Calculated properties

crystal  symmetry  system  theory  remark  result
MnAl2I6Cl2  C2/m, No. 12  -  HSE06 hybrid DFT  -  calculated direct band gap 3.96 eV; calculated E_gap with SO coupling 3.82 eV
Bi8Te9  R-3m, No. 166  -  HSE06 with spin–orbit coupling  -  300 K thermoelectric power (TEP) without doping 32 μV K⁻¹; 600 K thermoelectric power (TEP) without doping -12 μV K⁻¹; 900 K thermoelectric power (TEP) without doping -40 μV K⁻¹
Cd5Zn5S8Se2  Cm  neutral Se vacancy (site 1 of 2), 40-atom cell  r2SCAN meta-GGA  -  avg. 1NN radial relaxation around the defect (+ outward, − inward) -0.315 Å; maximum change in position of a host atom 0.699 Å
V2O3 (0 1 1)  Iba2, No. 45  VO2-terminated, with V2O2 beneath and, on the other side, O-terminated, with VO, O and 2 V beneath  r2SCAN+U  -  averaged surface energy E_surf 1.42 J m⁻²; E − E_VBM of occupied surface states 0.21 eV; azimuthally averaged mean surface stress (tensile > 0) 1.2 N/m
Fe3Cr2Si3O12  Cc, No. 9  -  HSE06 hybrid DFT  -  calculated band gap 3.8 eV
SbTeSe  C2/m, No. 12  at 300 K  r2SCAN+rVV10  -  median heat-carrier MFP 18 nm; median phonon group velocity (heat-carrying modes) 1.6 km/s; median lifetime of heat-carrying phonons 11 ps
Hf4Zr3TiO4  Cm, No. 8  -  DFT (PBEsol)  -  volume per atom 15 A^3/atom
Mg6PdIn  P4/mmm, No. 123  -  r2SCAN meta-GGA  -  ε1 at 633 nm -23; imaginary relative permittivity (2nk) at 633 nm 17
GdBiCr2O6  Pmn21  (120) surface  r2SCAN meta-GGA  -  surface energy σ 1.4 J m⁻²
PtTeSe/MoSSe vdW heterojunction  -  -  r2SCAN+rVV10  -  interface binding energy 16.3 meV/Å²; interlayer separation 3.46 Å; interface dipole potential step 0.124 eV
Ca2ZnAl6  C2/m, No. 12  -  r2SCAN meta-GGA  -  principal component of the electric field gradient at the calcium site 0.59 ×10²¹ V/m²; ηQ(Ca) 0.18; magnitude of the Ca quadrupole coupling constant 0.585 MHz; highest nuclear quadrupole resonance frequency of calcium 0.125 MHz; principal component of the electric field gradient at the zinc site -0.43 ×10²¹ V/m²; ηQ(Zn) 0.50
BiCu3S3  P212121  interstitial S  HSE06 hybrid DFT  further charges may be stable  E(0/2-) - E_VBM 1.34 eV; E_CBM - E(0/2-) 0.37 eV
Rh3As2  P-4m2  -  r2SCAN meta-GGA  -  volume-normalized absorption cross section of a small nanosphere in water (400–700 nm) 12 μm²/μm³; volume-normalized absorption cross section of a small nanosphere in water (700–1350 nm) 5.1 μm²/μm³
Ba3Ag4In2  C2/m, No. 12  -  r2SCAN meta-GGA  -  partial DOS of Ba 5d states at EF per eV and Ba atom 0.77; partial DOS of Ag 4d states at EF per eV and Ag atom 0.041; partial DOS of In 5s states at EF per eV and In atom 0.047; partial DOS of In 5p states at EF per eV and In atom 1.11
In5CN4  I4/m, No. 87  +0.75% biaxial strain in the (110) plane  GFN1-xTB (tight binding)  -  volume per atom 15 A^3/atom
SrPbH2O2ClBr  P3m1, No. 156  1 + 1 superlattice  r2SCAN meta-GGA  -  formation energy from the elements -1.8 eV atom⁻¹
(NH4)2Cu(PO3F)2·2H2O  C2/m, No. 12  -  r2SCAN+U+rVV10  -  magnitude of the Cu quadrupole coupling constant 133 MHz; highest nuclear quadrupole resonance frequency of copper 66.7 MHz; principal component of the electric field gradient at the phosphorus site 7.61 ×10²¹ V/m²; ηQ(P) 0.14; principal component of the electric field gradient at the fluorine site 16.5 ×10²¹ V/m²; ηQ(F) 0.00
Sc4NCl6  Pbam  -  r2SCAN meta-GGA  -  colour parameter L* 64; CIELAB a* (+ red, − green) -17; b* value 32; C* (CIELAB color) 36
Hg4Br  C2/m  -  r2SCAN+rVV10  -  worst-axis resistivity scaling figure of merit ρ0 × λ 50.6 ×10⁻¹⁶ Ω m²
Nb2VRu  P4/mmm, No. 123  -  r2SCAN meta-GGA  -  ε1 at 633 nm -2.7; imaginary relative permittivity (2nk) at 633 nm 25
Rb2Na3ReO6  C2/m, No. 12  V_O defect, site 4i at 0.3 0 0.67, in the growth that favours it most  r2SCAN with HSE06 band edges  further charges may be stable  energy of defect formation with the Fermi level at the gap centre -1.30 eV
VN  I41md, No. 109  -  r2SCAN with spin–orbit coupling  The undoped crystal's own electrons and holes change the coefficient by 10 μV/K or more up to 10¹⁹ per cm³ at 300 K, up to 10²⁰ at 600 K and up to 10²⁰ at 900 K, and the second set's often at heavier doping and lower temperature too. Those values hang on the gap, and on giving electrons and holes the same relaxation time. r2SCAN usually makes a gap too narrow. HSE06 gives these bands a gap of 0.34 eV  undoped thermopower at 300 K with ∇T along a 114 μV K⁻¹; undoped thermopower at 600 K with ∇T along a 58 μV K⁻¹; undoped thermopower at 900 K with ∇T along a 42 μV K⁻¹; intrinsic c-axis thermopower at 300 K -11 μV K⁻¹; intrinsic c-axis thermopower at 600 K -3 μV K⁻¹; intrinsic c-axis thermopower at 900 K 4 μV K⁻¹
La4N2Te2S  C2/m, No. 12  electron carriers  r2SCAN with spin–orbit coupling  The undoped crystal's own electrons and holes change the coefficient by 10 μV/K or more up to 10¹⁹ per cm³ at 900 K, and the second set's often at heavier doping and lower temperature too. Those values hang on the gap, and on giving electrons and holes the same relaxation time. r2SCAN usually makes a gap too narrow. HSE06 gives these bands a gap of 1.10 eV  maximum PF/τ at 300 K 8.4 ×10¹⁰ W/(m K² s); maximum PF/τ at 600 K 16 ×10¹⁰ W/(m K² s); maximum PF/τ at 900 K 22 ×10¹⁰ W/(m K² s)
ordered Sc0.5In0.5N  R3m, No. 160  -  r2SCAN meta-GGA  -  min. optical phonon freq. at Γ (imag. as negative) 109.3 cm^-1; directionally averaged lattice thermal conductivity κL at 300 K 65.92 W/(m·K); κ_lat ⊥ c at 300 K 78.19 W/(m·K); κL,c(300 K) 41.38 W/(m·K); Tr(κL)/3 at 300 K with zero isotopic mass variance 66.26 W/(m·K)